Simulation summary

Compound; Space group; Functional; Result
SrLi2O2; I41/amd; DFT-PBEsol; "volume of the unit cell 267.4 Å³; number of atoms in the cell 20"
Fe4WHf; F-43m; DFT-r2SCAN; volume of the unit cell (Z = 4) 327.6 Å³
SnZnIn2N4; Pm; MACE-MPA-0 (machine-learned potential); "volume of the unit cell 120.6 Å³; number of atoms in the cell 8"
Rh2Y3Ge; Immm; DFT-r2SCAN; "volume of the unit cell (Z = 2) 257.8 Å³; volume per atom 21.48 Å³"
ZnKP; P-6m2; BEEF-vdW; "volume of the unit cell (3 atoms) 76.79 Å³; volume per atom 25.60 Å³"
Cd5Au; P-62m; vdW-DF-C09; "volume of the unit cell 114.1 Å³; number of formula units Z 1"
TaW4Cr4; I4/mmm; r2SCAN+rVV10; "volume of the unit cell 253.9 Å³; number of formula units Z 2"
Nb4TiCN4; R3m; PET-OMat-S (machine-learned potential); "volume of the unit cell (hexagonal axes) 326.3 Å³; number of formula units Z 3"
PbAl4O8; C2/m; DFT-HSE06; volume of the unit cell (Z = 2) 282.4 Å³
FeW17Si36; P4/mmm; DFT-r2SCAN; "volume of the unit cell (54 atoms) 721.4 Å³; volume per atom 13.36 Å³"
Sn5Co4Fe; P4/mmm; PET-OMat-S (machine-learned potential); "volume of the unit cell 156.6 Å³; number of formula units Z 1"
ZrNi2; Fd-3m; vdW-DF-cx; "volume of the unit cell 326.6 Å³; number of formula units Z 8"